{"formula": "rhombohedral La4MgZn2Al", "sg": "#166", "xc": "r²SCAN", "elastic stiffness constant C11 [GPa]": 82.9, "elastic stiffness constant C12 [GPa]": 28.2, "elastic stiffness constant C13 [GPa]": 19.6, "elastic stiffness constant C33 [GPa]": 86.6, "elastic stiffness constant C44 [GPa]": 18.3, "elastic stiffness constant C14 [GPa]": -9.0}
{"formula": "orthorhombic CaZnGa", "sg": "#62", "xc": "r²SCAN", "elastic stiffness constant C44 [GPa]": 57.3, "elastic stiffness constant C55 [GPa]": 36.4, "elastic stiffness constant C66 [GPa]": 33.4}
{"formula": "monoclinic SrFe(PO4)F2", "sg": "#14", "xc": "r2SCAN+U", "elastic stiffness constant C46 [GPa]": -8.1}
{"formula": "C14 YMg2", "sg": "#194", "xc": "r²SCAN", "elastic stiffness constant C11 [GPa]": 85.1, "elastic stiffness constant C12 [GPa]": 28.7, "elastic stiffness constant C13 [GPa]": 20.5, "elastic stiffness constant C33 [GPa]": 93.8, "elastic stiffness constant C44 [GPa]": 22.8}
{"formula": "monoclinic Pt2SnSb3", "sg": "#6", "xc": "r²SCAN", "elastic stiffness constant C46 [GPa]": -2.3}
{"formula": "hexagonal MnFeAs", "sg": "#189", "xc": "r²SCAN", "elastic stiffness constant C11 [GPa]": 157, "elastic stiffness constant C12 [GPa]": 54.1, "elastic stiffness constant C13 [GPa]": 52.0, "elastic stiffness constant C33 [GPa]": 131, "elastic stiffness constant C44 [GPa]": 46.2}
{"formula": "orthorhombic Sc4O4S3", "sg": "#38", "xc": "r²SCAN", "elastic stiffness constant C11 [GPa]": 242, "elastic stiffness constant C12 [GPa]": 73.7, "elastic stiffness constant C13 [GPa]": 52.4, "elastic stiffness constant C22 [GPa]": 251, "elastic stiffness constant C23 [GPa]": 63.6, "elastic stiffness constant C33 [GPa]": 197}
{"formula": "orthorhombic Y5Pd2Al4", "sg": "#55", "xc": "r²SCAN", "elastic stiffness constant C44 [GPa]": 47.4, "elastic stiffness constant C55 [GPa]": 59.3, "elastic stiffness constant C66 [GPa]": 40.5}